First-principles data

[r²SCAN] Sr2Au3Zn in No. 69: Bader volume averaged over Sr sites = 19.2 Å³, Bader volume averaged over Au sites = 30.9 Å³, Bader volume averaged over Zn sites = 20.1 Å³
[r²SCAN] Ba2DyCu4O8 in Cmmm: Bader volume averaged over Ba sites = 22.1 Å³, Bader volume averaged over Dy sites = 12.7 Å³, Bader volume averaged over Cu sites = 11.1 Å³, Bader volume averaged over O sites = 12.5 Å³
[r²SCAN] In12GaBi3 in No. 123: Bader volume averaged over In sites = 26.3 Å³, Bader volume averaged over Ga sites = 22.8 Å³, Bader volume averaged over Bi sites = 32.8 Å³
[r²SCAN] CaCu3Pt4O12 in No. 204: Bader volume averaged over Ca sites = 11.1 Å³, Bader volume averaged over Cu sites = 9.7 Å³, Bader volume averaged over Pt sites = 12.2 Å³, Bader volume averaged over O sites = 10.2 Å³
[r²SCAN] Sc2Cu3Ag in No. 99: Bader volume averaged over Sc sites = 10.8 Å³, Bader volume averaged over Cu sites = 17.3 Å³, Bader volume averaged over Ag sites = 21.2 Å³
[r²SCAN] Zr9Mo4Ir in P63/mmc: Bader volume averaged over Zr sites = 18.6 Å³, Bader volume averaged over Mo sites = 23.1 Å³, Bader volume averaged over Ir sites = 29.0 Å³
[r²SCAN] hexagonal perovskite RbMgH3 in P63/mmc: Bader volume averaged over Rb sites = 25.0 Å³, Bader volume averaged over Mg sites = 6.1 Å³, Bader volume averaged over H sites = 13.4 Å³
[r²SCAN] Ba2Pd2Au15 in No. 166: Bader volume averaged over Ba sites = 24.1 Å³, Bader volume averaged over Pd sites = 17.9 Å³, Bader volume averaged over Au sites = 19.8 Å³